Calculated properties

FrCs₃H₄O₄ in P1, triclinic, ordering with P1 symmetry, 45% of pairs unlike; HSE06 hybrid DFT; E − E(P1 order, 50% unlike pairs): -0.238 meV atom⁻¹